First-principles data

K₃SrFeO₃ (Cmcm, No. 63)
functional: r2SCAN meta-GGA
maximum local magnetic moment: 2.50 Bohr magnetons
saturation magnetic polarisation Js: 0.00 T
energy by which FM order is favored over the best competing order: -13 meV per magnetic atom